Computed values

[DFT-PBEsol] Y3CuO (space group P4/mbm): density of states within about 0.2 eV of the Fermi level = 0.750 states/eV per atom
[DFT-r2SCAN] Y2Ir2Sn (space group C2/c): unscreened plasma energy of free electrons = 2.58 eV, least unscreened plasma energy over polarisations = 2.25 eV, lowest plasmon = 13.91 eV, sunlight absorbed by an opaque piece = 48 %, daylight through a 10 nm film = 29 %, width of hyperbolic range = 0.00 eV
[DFT-r2SCAN] Ag8Zn2Sn (space group C2/m): plasma frequency = 6.14 eV, rms Fermi velocity = 10.3 ×10⁵ m/s, resistivity times mean free path = 14.1 ×10⁻¹⁶ Ω m², lowest plasma frequency = 6.00 eV, highest plasma frequency = 6.26 eV, resistivity times mean free path along best axis = 14.0 ×10⁻¹⁶ Ω m²
[DFT-r2SCAN] Yb4Ni2C5 (space group Pmm2): magnetic moment = 0.00 μB per atom
[DFT-r2SCAN] Hf2Co3Ir (space group R-3m): states at Fermi level with spin-orbit coupling = 0.62 per eV per atom, cohesive energy with spin-orbit coupling = 5.87 eV/atom
[r2SCAN+rVV10 with HSE06 band edges] MgCdTe2 (space group Cm), Li on Cd's site, site 2a at 0.5 0 0.5 (remark: further charges may be stable): transition level above valence band (0/-1) = 0.25 eV, transition level below conduction band (0/-1) = 2.14 eV
[HSE06+D3] C2F4 (space group P21/c): lowest optical phonon at the zone centre (negative if imaginary) = 48.72 cm⁻¹
[DFT-r2SCAN] TlGaTeO6 (space group P-31c): mean Bader basin volume (Tl) = 15.6 Å³, mean Bader basin volume (Ga) = 6.9 Å³, mean Bader basin volume (Te) = 8.5 Å³, mean Bader basin volume (O) = 12.9 Å³
[DFT-PBEsol] Zr5TaGe4 (space group P4/m), -2% biaxial strain in the (001) plane: energy relative to the unstrained cell = 13.37 meV/atom, mean in-plane stress, positive in tension = -5.909 GPa
[DFT-r2SCAN] Cu2HgSiS4 (space group I-42m): r2SCAN gap without the coupling = 0.70 eV
[DFT-r2SCAN] Ca2PdAg6 (space group C2/m): quadrupole coupling size (Pd) = 247 MHz, highest NQR line (Pd) = 69.4 MHz
[r2SCAN+rVV10] CuGaSe2 (110) [I-42d]/BeTe (110) [F-43m] stack: work of separation = 1.16 J/m², shortest distance across = 2.21 Å, interface dipole = 0.06 eV
[DFT-r2SCAN] La2MgInN (space group P4/mmm): wavelength (dip in reflectance) = 720 nm, reflectance (dip in reflectance) = 47 %
[HSE06 with r2SCAN's spin-orbit shift] WTeS/WSSe heterobilayer: calculated lower sheet's gap = 1.904 eV, calculated upper sheet's gap = 1.649 eV
[DFT-r2SCAN] MnRh4Ir (space group Cmmm): resistivity times mean free path along worst axis = 10.1 ×10⁻¹⁶ Ω m², spin polarisation of current = 16 %
[DFT-r2SCAN] CaPd2Au3 (space group P6/mmm): quadrupole coupling size (Pd) = 85.2 MHz, highest NQR line (Pd) = 25.6 MHz
[DFT-r2SCAN] ordered Ga0.25Al1.75O3 (space group R-3): energy above hull = 8 meV/atom, cohesive energy = 6.25 eV/atom, density = 4.33 g/cm³
[r2SCAN+U+rVV10] BiFe3O6 (space group Pm): formation energy = -1.56 eV per atom
[DFT-r2SCAN] Cu2CdO4 (space group I4_1/a): hole mass (in the ab plane) = 4.9 m_e, hole mass (along c) = 2.3 m_e
[r2SCAN+U] NaFe2Mo3O12 (space group P-1): elastic constant (C44) = 20.9 GPa, elastic constant (C55) = 14.5 GPa, elastic constant (C66) = 17.1 GPa, elastic constant (C14) = 5.4 GPa, elastic constant (C15) = 12.2 GPa, elastic constant (C16) = -11.6 GPa
[DFT-r2SCAN] Y2NiSi (space group Amm2): absorption of a small sphere in water (400 to 700 nm) = 22 μm²/μm³, absorption of a small sphere in water (700 to 1350 nm) = 6.0 μm²/μm³
[r2SCAN+SOC] BaSrZn2Sn2 (space group P-3m1): volume = 29.9 Å³ per atom
[r2SCAN+U and HSE06] Mn2(BO3)F (space group Pnma): highest polar longitudinal frequency = 1390 cm-1
[r2SCAN+rVV10] BaCaMgSb2 (space group Cmc2_1): hole mass (along c) = 0.16 m_e, hole mass (along b) = 0.76 m_e, hole mass (along a) = 0.90 m_e